Compound; Symmetry; Theory; Remark; Result
trigonal KAuSeO6; P312; SevenNet-0 (machine-learned potential); -; "volume of the conventional unit cell 141.8 Å³; number of atoms in the cell 9"
monoclinic AlNi; C2/m; DFT (PBEsol); -; volume of the conventional unit cell (20 atoms) 252.0 Å³
trigonal MgCdZnS3; P3m1; MACE-MPA-0 (machine-learned potential); -; "volume of the conventional unit cell 139.1 Å³; number of formula units Z 1"
L12 TiNi3; Pm-3m; DFT (r2SCAN); -; "volume of the conventional unit cell 45.66 Å³; number of formula units Z 1"
CaZnAsI; R-3m; MACE-MPA-0+D3(BJ) (machine-learned potential); -; "volume of the conventional unit cell (hexagonal axes, Z = 6) 652.0 Å³; volume per atom 27.17 Å³"
Fe2PdSb6; Pnnm; r2SCAN+rVV10; -; volume of the conventional unit cell (Z = 2) 381.2 Å³
monoclinic Fr2PoO3; P2_1/c; DFT (r2SCAN); -; "volume of the conventional unit cell 648.5 Å³; number of atoms in the cell 24"
tetragonal thorium oxysulfide; P4/nmm; hybrid DFT (HSE06); -; volume of the conventional unit cell (6 atoms) 105.7 Å³
cubic germanium selenide; F-43m; DFT (PBE); -; volume of the conventional unit cell (8 atoms) 256.7 Å³
cubic Ni2TaAl; Fm-3m; DFT (r2SCAN); -; "volume of the conventional unit cell 209.1 Å³; number of formula units Z 4"
tetragonal niobium monoselenide; P4/nmm; DFT (PBEsol); -; volume of the conventional unit cell (4 atoms) 70.24 Å³
CsGeI3; R3m; DFT (PBEsol); doubtful: the k-mesh, or the interpolation on it, may be too coarse; "volume of the conventional unit cell (hexagonal axes) 622.4 Å³; number of atoms in the cell 15; volume per atom 41.50 Å³"
tetragonal ZnCu4S4Te; I-4; DFT (r2SCAN); -; "volume of the conventional unit cell 381.3 Å³; number of atoms in the cell 20"
rhombohedral CdZnAl4O8; R3m; Hartree-Fock; -; "volume of the conventional unit cell (hexagonal axes) 420.5 Å³; number of formula units Z 3; volume per atom 10.01 Å³"
cubic Nb6IrAl; Pm-3; DFT (r2SCAN); -; "volume of the conventional unit cell 137.4 Å³; number of atoms in the cell 8"
BiTeSe3; P21/m; r2SCAN+rVV10; -; "volume of the conventional unit cell 311.2 Å³; number of formula units Z 2; volume per atom 31.12 Å³"